Within r²SCAN, Ta$_5$Mn$_4$Co in P4/mmm (at a pressure of 16 GPa) is found to have a N(E) within ~0.2 eV of E$_F$ of 0.269 states/eV per atom, a degree of spin polarisation around E$_F$ of 28.09 % and a maximum spin magnetic moment on a single atom of 1.529 μB.

Within r²SCAN+SOC, WAs in I4$_1$md is found to have a N(E) within ~0.2 eV of E$_F$ of 0.594 states/eV per atom and a Fermi velocity averaged over the Fermi surface of 4.142 10⁵ m/s.

Within HSE06, La$_2$CoPtGe$_4$ (0 1 0) in Amm2 (10.7 Å thick) is found to have a N(E) within ~0.2 eV of E$_F$ of 0.427 states/eV per atom.

Within GAM, Co$_3$CuAl$_3$ in R3m (+3% [0001] uniaxial strain, lateral dimensions fixed) is found to have a N(E) within ~0.2 eV of E$_F$ of 0.706 states/eV per atom, a degree of spin polarisation around E$_F$ of -55.62 % and a maximum spin magnetic moment on a single atom of 1.912 μB.